Simulation summary

BaSrZrPbO₆ (F-43m, #216) was studied in SevenNet-l3i5 (machine-learned potential), where its cell volume V equals 622.6 Å³ and its number of atoms in the cell equals 40.
Bi₄AlGa₃O₁₂ (P2, #3) was studied in DFT (PBEsol), where its cell volume V equals 273.3 Å³ and its number of formula units Z equals 1.
Within DFT (PBEsol), NaTlSb₂Te₄ (C2/m, #12) is found to have a cell volume V of 506.7 Å³ and a number of formula units Z of 2.
Within r2SCAN+U, Ni2Al2O5 (P-1) is found to have a cell volume V of 339.1 Å³ and a number of formula units Z of 4.
Within r2SCAN meta-GGA, Ca₂Pd₆Ga (C2/m, #12) is found to have a cell volume V (18 atoms) of 324.8 Å³.
MoCoNi₂ (F-43m, #216) was studied in SevenNet-l3i5 (machine-learned potential), where its cell volume V equals 192.0 Å³ and its number of atoms in the cell equals 16.
Within TM, rock-salt GaN (Fm-3m) is found to have a cell volume V of 76.25 Å³, a number of formula units Z of 4 and a volume per atom of 9.531 Å³.
Within r2SCAN meta-GGA, orthorhombic germanium monosulfide (Pnma, #62) is found to have a cell volume V of 176.9 Å³ and a number of formula units Z of 4.
Within MS-B86bl, HfAgGa (Amm2) is found to have a cell volume V (Z = 2) of 106.4 Å³.
Within DFT-LDA, BaEuTi₂O₆ (I-42m, #121) is found to have a cell volume V (20 atoms) of 234.6 Å³ and a volume per atom of 11.73 Å³.
AgCuHgGeTe₄ (I-4, #82) was studied in r2SCAN meta-GGA, where its cell volume V (Z = 2) equals 486.6 Å³.
Within SevenNet-l3i5 (machine-learned potential), cobalt(II) telluride (CoTe) (P6₃/mmc, #194) is found to have a cell volume V of 70.17 Å³, a number of formula units Z of 2 and a volume per atom of 17.54 Å³.
Sr2CoZnO2S2 (P3m1) was studied in PBE0, where its cell volume V (8 atoms) equals 153.7 Å³.
Within optB88-vdW, lanthanum oxybromide (LaOBr) (P4/nmm, #129) is found to have a cell volume V of 130.3 Å³, a number of formula units Z of 2 and a volume per atom of 21.72 Å³.
PrMgIrSn (F-43m, #216) was studied in r2SCAN meta-GGA, where its cell volume V equals 329.3 Å³ and its number of atoms in the cell equals 16.
Within DFT (PBEsol), InScO₃ (Imma, #74) is found to have a cell volume V (20 atoms) of 242.1 Å³.
Within r2SCAN meta-GGA, Zn6Sc5N9 (R-3m) is found to have a cell volume V (hexagonal axes) of 682.8 Å³ and a number of formula units Z of 3.
MnB4 (Immm) was studied in r2SCAN meta-GGA, where its cell volume V equals 72.77 Å³ and its number of atoms in the cell equals 10.
Within DFT (PBE), Sn3Si5 (P-43m) is found to have a cell volume V (8 atoms) of 206.6 Å³.
Within r2SCAN meta-GGA, rock-salt hafnium mononitride (Fm-3m, #225) is found to have a cell volume V (Z = 4) of 92.68 Å³.
Within DFT-LDA, CsH₂As (C2, #5) is found to have a cell volume V of 163.0 Å³ and a number of formula units Z of 2.
Ca₃HfTiO₇ (I4mm, #107) was studied in MACE-MPA-0 (machine-learned potential), where its cell volume V (24 atoms) equals 319.1 Å³ and its volume per atom equals 13.30 Å³.
Within PBE+D3, MgZnO₂ (Cm, #8) is found to have a cell volume V of 197.4 Å³, a number of formula units Z of 4 and a volume per atom of 12.34 Å³.
SrIr₂Ga₂ (P4/nmm, #129) was studied in r2SCAN meta-GGA, where its cell volume V equals 190.1 Å³, its number of atoms in the cell equals 10 and its volume per atom equals 19.01 Å³.
CuIn₅ (P4/mmm, #123) was studied in DFT-LDA, where its cell volume V equals 132.0 Å³ and its number of formula units Z equals 1.
Mg₂In₂S₃Te₂ (P-3m1, #164) was studied in DFT-LDA, where its cell volume V (Z = 1) equals 227.7 Å³.
ZnAlB₄ (P6/mmm, #191) was studied in MACE-MPA-0 (machine-learned potential), where its cell volume V (Z = 1) equals 52.12 Å³.
alpha-Zr (P63/mmc) was studied in TPSS, where its cell volume V (2 atoms) equals 46.07 Å³.
Within DFT (PBEsol), Hf₃Pt (Cmcm, #63) is found to have a cell volume V of 320.7 Å³ and a number of formula units Z of 4.
Mg3MnO4 (I4/mmm) was studied in r2SCAN+U, where its cell volume V (Z = 2) equals 156.8 Å³ and its volume per atom equals 9.800 Å³.
dititanium carbide (Ti₂C) (P-3m1, #164) was studied in r2SCAN meta-GGA, where its cell volume V (3 atoms) equals 39.84 Å³.
Within DFT (PBEsol), Zn₆Se₅Te (P-3m1, #164) is found to have a cell volume V (12 atoms) of 228.9 Å³.